[PBE] Hf3TiN4 (Cmmm): unit-cell volume = 179.5 Å³, number of formula units Z = 2
[HSE06] KNa5V2O2S6 (P21): unit-cell volume (32 atoms) = 719.7 Å³, volume per atom = 22.49 Å³